Simulation summary

Formula, Space group, Method, Result
C8H20Cl5Hg2N, No. 2, r2SCAN+rVV10, dNN(H–C) 1.09 Å; dNN(N–C) 1.51 Å; dNN(Hg–Cl) 2.36 Å
VCrAs4, Cm, r2SCAN, NN As–As separation 2.44 Å; dNN(Cr–As) 2.49 Å; dNN(V–As) 2.53 Å